Simulation summary

| Crystal | Space group | Theory | Result |
|---|---|---|---|
| ordered Sc<sub>2</sub>Ge<sub>0.5</sub>Si<sub>0.5</sub>C | #187 | DFT (r2SCAN) | elastic constant (C11) 214 GPa; elastic constant (C12) 65.2 GPa; elastic constant (C13) 47.0 GPa; elastic constant (C33) 247 GPa; elastic constant (C44) 75.4 GPa |
| Sc<sub>8</sub>Zr | #42 | DFT (r2SCAN) | elastic constant (C11) 84.2 GPa; elastic constant (C12) 41.0 GPa; elastic constant (C13) 50.3 GPa; elastic constant (C22) 82.5 GPa; elastic constant (C23) 52.4 GPa; elastic constant (C33) 70.5 GPa |
| SrRh<sub>2</sub>O<sub>4</sub> | #62 | DFT (r2SCAN) | elastic constant (C11) 284 GPa; elastic constant (C12) 106 GPa; elastic constant (C13) 137 GPa; elastic constant (C22) 388 GPa; elastic constant (C23) 141 GPa; elastic constant (C33) 296 GPa |
| MgAg<sub>6</sub>Au | #123 | DFT (r2SCAN) | elastic constant (C11) 143 GPa; elastic constant (C12) 63.6 GPa; elastic constant (C13) 94.1 GPa; elastic constant (C33) 120 GPa; elastic constant (C44) 48.6 GPa; elastic constant (C66) 19.3 GPa |
| Tl<sub>5</sub>Se<sub>2</sub>Cl | #130 | r²SCAN+rVV10 | elastic constant (C11) 48.1 GPa; elastic constant (C12) 19.3 GPa; elastic constant (C13) 16.7 GPa; elastic constant (C33) 35.8 GPa; elastic constant (C44) 11.0 GPa; elastic constant (C66) 15.4 GPa |
| CoInTiS3 | P21/m | DFT (r2SCAN) | elastic constant (C46) 5.8 GPa |
| NiPd2Zn3 | P4/mmm | DFT (r2SCAN) | elastic constant (C11) 232 GPa; elastic constant (C12) 115 GPa; elastic constant (C13) 152 GPa; elastic constant (C33) 178 GPa; elastic constant (C44) 95.1 GPa; elastic constant (C66) 68.1 GPa |
| Sc<sub>4</sub>PS<sub>3</sub> | #221 | DFT (r2SCAN) | elastic constant (C11) 252 GPa; elastic constant (C12) 33.9 GPa; elastic constant (C44) 48.0 GPa |
| YPt8 | I4/mmm | DFT (r2SCAN) | elastic constant (C11) 340 GPa; elastic constant (C12) 147 GPa; elastic constant (C13) 192 GPa; elastic constant (C33) 300 GPa; elastic constant (C44) 97.4 GPa; elastic constant (C66) 52.2 GPa |
| La<sub>6</sub>GaSi<sub>2</sub> | #71 | DFT (r2SCAN) | elastic constant (C44) 27.5 GPa; elastic constant (C55) 22.8 GPa; elastic constant (C66) 18.8 GPa |
| C<sub>7</sub>H<sub>15</sub>NO<sub>4</sub> | #4 | r²SCAN+rVV10 | elastic constant (C44) 15.4 GPa; elastic constant (C55) 7.1 GPa; elastic constant (C66) 10.9 GPa; elastic constant (C15) 0.3 GPa; elastic constant (C25) -0.6 GPa; elastic constant (C35) 1.5 GPa |
| MgCoNi | #74 | DFT (r2SCAN) | elastic constant (C44) 76.3 GPa; elastic constant (C55) 64.9 GPa; elastic constant (C66) 42.7 GPa |
| Ca2PdSi2 | C2/m | DFT (r2SCAN) | elastic constant (C44) 47.6 GPa; elastic constant (C55) 42.4 GPa; elastic constant (C66) 47.0 GPa; elastic constant (C15) -8.7 GPa; elastic constant (C25) 8.4 GPa; elastic constant (C35) 0.5 GPa |
| La<sub>2</sub>PdCuZn<sub>4</sub> | #38 | DFT (r2SCAN) | elastic constant (C44) 19.2 GPa; elastic constant (C55) 22.9 GPa; elastic constant (C66) 52.9 GPa |
| BiSF | #186 | DFT (r2SCAN) | elastic constant (C11) 108 GPa; elastic constant (C12) 44.2 GPa; elastic constant (C13) 38.5 GPa; elastic constant (C33) 42.8 GPa; elastic constant (C44) 11.0 GPa |
| La<sub>2</sub>Pd<sub>3</sub>PtSn<sub>2</sub> | #156 | DFT (r2SCAN) | elastic constant (C11) 165 GPa; elastic constant (C12) 88.3 GPa; elastic constant (C13) 65.3 GPa; elastic constant (C33) 99.4 GPa; elastic constant (C44) 32.6 GPa; elastic constant (C14) -0.6 GPa |